DFT results

compound  case  method  remark  result
amorphous La2O3  interstitial Cu, mean over sites, Fermi level at the valence band's top, against fcc Cu  r²SCAN  the same calculation in HSE06 failed its lab check; a learned potential made the glass  formation energy (charge +3) -2.38 eV; formation energy (charge +2) -1.99 eV; formation energy (charge +1) -1.16 eV; formation energy (charge 0) 2.06 eV; formation energy (charge -1) 4.98 eV
non-crystalline indium-gallium-zinc-oxygen (14.3 at.% In, 14.3 at.% Ga, 14.3 at.% Zn and 57.1 at.% O)  antisite zinc on the gallium site (Zn_Ga), averaged over sites, EF − Ev = 0, μ(Zn) = E(hcp Zn) and μ(Ga) = E(α-Ga) per atom  r²SCAN  the same calculation in HSE06 failed its lab check; a learned potential made the glass  formation energy (charge 0) 2.84 eV; formation energy (charge -1) 3.10 eV
non-crystalline tin-oxygen (33.3 at.% Sn and 66.7 at.% O)  fluorine interstitial defect (F_i), site mean, εF = ε_VBM, chemical potential taken from the total energy of the F2 molecule  r²SCAN  the same calculation in HSE06 failed its lab check; a learned potential made the glass  formation energy (charge 0) -0.97 eV; formation energy (charge -1) -0.60 eV